Calculated properties

According to r²SCAN, BaYCuS3 (space group Cmcm) has a conventional cell volume (Z = 4) of 555.6 Å³.
According to r²SCAN+rVV10, monoclinic C₄H₅CdN₂O₄P (space group No. 14) has a conventional cell volume of 722.8 Å³ and a number of atoms in the cell of 68.
According to GGA-PBE, CsGaCl4 (space group I41/amd) has a conventional cell volume (Z = 4) of 1008 Å³.
According to MACE-MPA-0 (machine-learned potential), cubic CuFe₂O₄ (cupric ferrite) (space group No. 227) has a conventional cell volume of 629.1 Å³ and a number of atoms in the cell of 56.
According to r²SCAN+rVV10, rhombohedral Sn₃PbS₈ (space group No. 148) has a conventional cell volume (hexagonal axes, 36 atoms) of 936.7 Å³.
At the GGA-PBEsol level, rhombohedral Cd₃BeSe₄ (space group No. 160) shows a conventional cell volume (hexagonal axes, Z = 3) of 605.2 Å³ and a volume per atom of 25.22 Å³.
At the r²SCAN level, NbCo (space group P4/mmm) shows a conventional cell volume (2 atoms) of 27.68 Å³.
According to r²SCAN, tetragonal HfGaAs (space group No. 129) has a conventional cell volume of 112.3 Å³, a number of atoms in the cell of 6 and a volume per atom of 18.71 Å³.
According to r²SCAN+U, monoclinic AmMoO₄ (space group No. 15) has a conventional cell volume (Z = 4) of 310.8 Å³.
According to revTPSS, hexagonal ScAgGa (space group No. 187) has a conventional cell volume of 53.77 Å³ and a number of formula units Z of 1.
At the r²SCAN level, Zn3SSeTe (space group Cm) shows a conventional cell volume of 280.9 Å³ and a number of atoms in the cell of 12.
According to r²SCAN, TiCuFeAl (space group F-43m) has a conventional cell volume (16 atoms) of 203.5 Å³.